Task: estimate the r2SCAN meta-GGA result for Pd$_2$PtAg in P4/mmm.
Answer: total magnetic moment 0.00 μB per formula unit

Task: estimate the r2SCAN meta-GGA result for Hf$_2$ZrZn$_9$ in R$\bar{3}$m.
Answer: total magnetic moment 1.57 μB per formula unit

Task: estimate the r2SCAN meta-GGA result for W$_2$MoGe in P4/nmm.
Answer: total magnetic moment 0.00 μB per formula unit

Task: estimate the r2SCAN+rVV10 result for YRhGaSb$_3$ in P4mm.
Answer: total magnetic moment 0.00 μB per formula unit